{"compound": "Sr₃LaMn₄O₁₂", "space_group": "P4̄2m, no. 111", "method": "HSE06 hybrid DFT", "theoretical energy band gap [eV]": 0.00}
{"compound": "Cu₂CdGeTe₄", "space_group": "I4̄2m, no. 121", "system": "uniaxial strain ∥ [001]: -1.6%", "method": "evGW@r2SCAN", "theoretical energy band gap [eV]": 0.30}
{"compound": "CaIn₂Ir₄Sn₄", "space_group": "I4̄2m, no. 121", "method": "HSE06 hybrid DFT", "remark": "doubtful: the gap is so narrow that the bands may be crossed or inverted", "theoretical energy band gap [eV]": 0.11}
{"compound": "C₁₄H₄S₁₂", "space_group": "P1̄, no. 2", "method": "HSE06+D3(BJ)", "theoretical energy band gap [eV]": 2.00}
{"compound": "ZrNb₃C₃", "space_group": "R3m, no. 160", "method": "HSE03", "theoretical energy band gap [eV]": 0.00}
{"compound": "CdS", "space_group": "P42/mnm", "method": "HSE06 hybrid DFT", "theoretical energy band gap [eV]": 2.33, "experimental value": "CdS (wurtzite, P63mc): band gap 2.53 eV (300 K)"}
{"compound": "Hf9W4Se", "space_group": "P63/mmc", "method": "r2SCAN meta-GGA", "theoretical energy band gap [eV]": 0.00}
{"compound": "Fe₅NiPt₄", "space_group": "Pmmm, no. 47", "method": "HSE06 hybrid DFT", "theoretical energy band gap [eV]": 0.00}
{"compound": "RbTl2ErBr6", "space_group": "R3", "method": "HSE06 hybrid DFT", "remark": "4f levels left out", "theoretical energy band gap [eV]": 4.83}
{"compound": "AgAlO2", "space_group": "P63/mmc", "method": "r2SCAN0", "theoretical energy band gap [eV]": 3.91, "experimental value": "AgAlO2 (β, cristobalite type): band gap 2.83 eV"}
{"compound": "K4Co(PO4)2", "space_group": "C2/m", "method": "HSE06 hybrid DFT", "theoretical energy band gap [eV]": 4.62}
{"compound": "SiI2Br", "space_group": "Pnma", "method": "HSE06 hybrid DFT", "theoretical energy band gap [eV]": 4.01}
{"compound": "TiTaNb₂W₄", "space_group": "C2/m, no. 12", "method": "HSE06 hybrid DFT", "theoretical energy band gap [eV]": 0.00}
{"compound": "Na₄Mn₃NbS₈", "space_group": "R3̄m, no. 166", "method": "HSE06 hybrid DFT", "theoretical energy band gap [eV]": 0.00}
{"compound": "Na₂CdSiSe₄", "space_group": "I4̄2m, no. 121", "method": "r2SCAN+D3(BJ)", "theoretical energy band gap [eV]": 2.40}
{"compound": "Pb₄Sn₂S₂Te₃Se", "space_group": "Amm2, no. 38", "method": "DFT (PBEsol)", "remark": "doubtful: the cells may differ in a second way, such as a distortion that only some of them made, so their differences needn't come from the stated change", "theoretical energy band gap [eV]": 0.28}